{"compound": "Rb4GaVF12", "space_group": "P-3m1", "method": "r2SCAN+D3(BJ)", "conventional cell volume (18 atoms) [Å³]": 288.0}
{"compound": "PtNi6", "space_group": "C2/m", "method": "MEAM (force field)", "conventional cell volume (14 atoms) [Å³]": 162.3}
{"compound": "Y2Cu2Ga", "space_group": "Cmmm", "method": "GGA-PBEsol", "conventional cell volume (Z = 2) [Å³]": 192.7}
{"compound": "BaAl4", "space_group": "I4/mmm", "method": "GGA-PBE", "conventional cell volume [Å³]": 236.5, "number of atoms in the cell": 10}
{"compound": "Sr3Ag4Ga4", "space_group": "Immm", "method": "r²SCAN", "conventional cell volume (22 atoms) [Å³]": 533.7}
{"compound": "SbP4", "space_group": "C2/m", "method": "r2SCAN+rVV10", "conventional cell volume (Z = 16) [Å³]": 1773}
{"compound": "Ag4BrClI2", "space_group": "I4mm", "method": "PBE+D3(BJ)", "conventional cell volume [Å³]": 428.3, "number of formula units Z": 2}
{"compound": "PbTi3O7", "space_group": "P21/m", "method": "r²SCAN", "conventional cell volume [Å³]": 267.7, "number of atoms in the cell": 22}
{"compound": "C8N4S6", "space_group": "P-1", "method": "r2SCAN+D4", "conventional cell volume [Å³]": 314.5, "number of atoms in the cell": 18}
{"compound": "Ba2ZrTiO6", "space_group": "P4/mmm", "method": "r²SCAN", "conventional cell volume [Å³]": 138.1, "number of atoms in the cell": 10}
{"compound": "PtNi3Si4", "space_group": "P21/m", "method": "SevenNet-0 (machine-learned potential)", "conventional cell volume (Z = 2) [Å³]": 207.7}
{"compound": "LuZr4TiGe4", "space_group": "P4/m", "method": "HSE", "conventional cell volume (Z = 1) [Å³]": 193.1, "volume per atom [Å³]": 19.31}
{"compound": "TaRhCu2Ni2", "space_group": "Imm2", "method": "optB88-vdW", "conventional cell volume [Å³]": 151.5, "number of atoms in the cell": 12, "volume per atom [Å³]": 12.63}
{"compound": "ilmenite-type zinc metasilicate", "space_group": "R-3", "method": "GGA-PBEsol", "conventional cell volume (hexagonal axes) [Å³]": 271.0, "number of formula units Z": 6, "volume per atom [Å³]": 9.033}
{"compound": "MoIn4", "space_group": "Im-3m", "method": "TM", "conventional cell volume [Å³]": 252.2, "number of formula units Z": 2, "volume per atom [Å³]": 25.22}
{"compound": "Mg7Zn56SnO64", "space_group": "Cm", "method": "r²SCAN", "conventional cell volume (Z = 2) [Å³]": 3046}
{"compound": "Pd5Al", "space_group": "Pmmn", "method": "PET-OMAD-S (machine-learned potential)", "conventional cell volume (Z = 2) [Å³]": 171.9, "volume per atom [Å³]": 14.33}
{"compound": "BeZnSe2", "space_group": "Pna21", "method": "GGA-PBEsol", "conventional cell volume (Z = 4) [Å³]": 310.5}
{"compound": "Li3Ag2O4", "space_group": "C2/m", "method": "r²SCAN", "conventional cell volume (18 atoms) [Å³]": 196.9}
{"compound": "Ag5PdF8", "space_group": "I-4", "method": "r²SCAN", "conventional cell volume [Å³]": 373.5, "number of formula units Z": 2, "volume per atom [Å³]": 13.34}
{"compound": "Li2ZnO2", "space_group": "Cm", "method": "HSE", "conventional cell volume (Z = 6) [Å³]": 294.9}
{"compound": "FeSnF4", "space_group": "P21/c", "method": "r2SCAN+U", "conventional cell volume [Å³]": 168.5, "number of atoms in the cell": 12}
{"compound": "Sc2CuAl3", "space_group": "P3m1", "method": "OFR2", "conventional cell volume (6 atoms) [Å³]": 105.2}
{"compound": "RbK5P2", "space_group": "P3m1", "method": "PET-OMat-S (machine-learned potential)", "conventional cell volume [Å³]": 297.6, "number of formula units Z": 1}